According to r²SCAN+rVV10, AuTeO4 (space group Cmmm) has an ε_2 at 3 eV excluding the intraband (Drude) term of 3.3 and an ε_2 at 5 eV excluding the intraband (Drude) term of 2.2. At the DFT-r2SCAN level, tetragonal Pd₉Sb₂Te (space group P4/mmm) shows an ε_2 at 0.5 eV excluding the intraband (Drude) term of 68, an ε_2 at 0.75 eV excluding the intraband (Drude) term of 43, an ε_2 at 1 eV excluding the intraband (Drude) term of 25, an ε_2 at 1.25 eV excluding the intraband (Drude) term of 21, an ε_2 at 1.5 eV excluding the intraband (Drude) term of 33 and an ε_2 at 2 eV excluding the intraband (Drude) term of 29. According to DFT-r2SCAN, orthorhombic CuZrLa (space group Cmcm) has an ε_2 at 0.5 eV excluding the intraband (Drude) term of 71, an ε_2 at 0.75 eV excluding the intraband (Drude) term of 55, an ε_2 at 1 eV excluding the intraband (Drude) term of 34, an ε_2 at 1.25 eV excluding the intraband (Drude) term of 30, an ε_2 at 1.5 eV excluding the intraband (Drude) term of 28 and an ε_2 at 2 eV excluding the intraband (Drude) term of 22. At the DFT-r2SCAN level, orthorhombic AlZn₃Hf₃ (space group Imm2) shows an ε_2 at 3 eV excluding the intraband (Drude) term of 11 and an ε_2 at 5 eV excluding the intraband (Drude) term of 12. According to DFT-r2SCAN, tetragonal Cu₃PdY₂Ge₄ (space group P4̄m2) has an ε_2 at 0.5 eV excluding the intraband (Drude) term of 62, an ε_2 at 0.75 eV excluding the intraband (Drude) term of 48, an ε_2 at 1 eV excluding the intraband (Drude) term of 30, an ε_2 at 1.25 eV excluding the intraband (Drude) term of 23, an ε_2 at 1.5 eV excluding the intraband (Drude) term of 18 and an ε_2 at 2 eV excluding the intraband (Drude) term of 16. According to r²SCAN+rVV10, tetragonal In₄As₃Se (space group I4̄2m) has an ε_2 at 3 eV excluding the intraband (Drude) term of 8.4 and an ε_2 at 5 eV excluding the intraband (Drude) term of 9.9. According to DFT-r2SCAN, tetragonal Zn₄MgLa₂Si₃ (space group P4̄m2) has an ε_2 at 3 eV excluding the intraband (Drude) term of 21 and an ε_2 at 5 eV excluding the intraband (Drude) term of 7.4. According to DFT-r2SCAN, cubic GaZnScLa (space group F4̄3m) has an ε_2 at 0.5 eV excluding the intraband (Drude) term of 30, an ε_2 at 0.75 eV excluding the intraband (Drude) term of 25, an ε_2 at 1 eV excluding the intraband (Drude) term of 25, an ε_2 at 1.25 eV excluding the intraband (Drude) term of 31, an ε_2 at 1.5 eV excluding the intraband (Drude) term of 29 and an ε_2 at 2 eV excluding the intraband (Drude) term of 23. According to DFT-r2SCAN, orthorhombic IrMg₂B₆ (space group Pbam) has an ε_2 at 0.5 eV excluding the intraband (Drude) term of 0.98, an ε_2 at 0.75 eV excluding the intraband (Drude) term of 2.2, an ε_2 at 1 eV excluding the intraband (Drude) term of 2.6, an ε_2 at 1.25 eV excluding the intraband (Drude) term of 4.2, an ε_2 at 1.5 eV excluding the intraband (Drude) term of 7.0 and an ε_2 at 2 eV excluding the intraband (Drude) term of 9.0. At the DFT-r2SCAN level, tetragonal PtIrGe₄ (space group I4₁/amd) shows an ε_2 at 3 eV excluding the intraband (Drude) term of 14 and an ε_2 at 5 eV excluding the intraband (Drude) term of 10. According to DFT-r2SCAN, hexagonal Mg₃AmP₃ (space group P6₃/mmc) has an ε_2 at 0.5 eV excluding the intraband (Drude) term of 4.7, an ε_2 at 0.75 eV excluding the intraband (Drude) term of 4.4, an ε_2 at 1 eV excluding the intraband (Drude) term of 4.4, an ε_2 at 1.25 eV excluding the intraband (Drude) term of 5.6, an ε_2 at 1.5 eV excluding the intraband (Drude) term of 4.7 and an ε_2 at 2 eV excluding the intraband (Drude) term of 3.5. At the DFT-r2SCAN level, tetragonal Ni₂La₅Si (space group I4/mcm) shows an ε_2 at 3 eV excluding the intraband (Drude) term of 12 and an ε_2 at 5 eV excluding the intraband (Drude) term of 5.7.